Simulation summary

| formula | symmetry | system | theory | result |
|---|---|---|---|---|
| InSe2O5F | No. 20 | - | r2SCAN | rms displacement at 298 K (In, a) 0.101 Å; rms displacement at 298 K (In, b) 0.095 Å; rms displacement at 298 K (In, c) 0.084 Å; rms displacement at 298 K (Se, a) 0.098 Å; rms displacement at 298 K (Se, b) 0.102 Å; rms displacement at 298 K (Se, c) 0.098 Å |
| BaYCuFeO5 | No. 99 | - | r2SCAN+U | net magnetic moment 0.00 μB/atom |
| alpha-ZnP2 | P43212 | (101) surface, ending in Zn (out of ZnP) over P (out of ZnP) and P | r2SCAN | surface energy 0.94 J/m2 |
| LaAgTeSe | No. 166 | - | r2SCAN+rVV10 | nearest neighbours (Ag–Te) 2.88 Å; nearest neighbours (La–Se) 2.91 Å |